With r2SCAN+U, we obtain for CoThF6 in R-3 (remark: the magnetic order is undecided) a largest atomic moment of 2.65 μB, a magnetisation of 0.27 T and a lead of parallel spins over the best other order of 0.0 meV per magnetic atom.

With PBE0, we obtain for TlFeF6 in R-3 a largest atomic moment of 4.13 μB, a magnetisation of 0.00 T and a lead of parallel spins over the best other order of -10 meV per magnetic atom.

With DFT (r2SCAN), we obtain for Li2BaMn2As3 in Cmc21 a largest atomic moment of 4.11 μB, a magnetisation of 0.60 T, a size of the spin polarisation at Fermi level of 100 % and a lead of parallel spins over the best other order of 10 meV per magnetic atom.

With DFT (r2SCAN), we obtain for Li3FeN2 in Cm a largest atomic moment of 3.14 μB, a magnetisation of 0.00 T and a lead of parallel spins over the best other order of -581.7 meV per magnetic atom.

With DFT (r2SCAN), we obtain for Pb2FeSbO6 in C2/m a largest atomic moment of 3.90 μB, a magnetisation of 0.00 T and a lead of parallel spins over the best other order of -62 meV per magnetic atom.

With DFT (r2SCAN), we obtain for Na4CuO4 in P-1 a largest atomic moment of 1.04 μB, a magnetisation of 0.00 T and a lead of parallel spins over the best other order of -9 meV per magnetic atom.

Calculations on Mn3Al in Pm-3n with DFT (PBE) yield a largest atomic moment of 1.24 μB, a magnetisation of 0.00 T, a size of the spin polarisation at Fermi level of 0.0 % and a lead of parallel spins over the best other order of -26 meV per magnetic atom.

With r2SCAN+U, we obtain for NiMn2F6 in C2/c a largest atomic moment of 4.18 μB, a magnetisation of 0.00 T and a lead of parallel spins over the best other order of -18 meV per magnetic atom.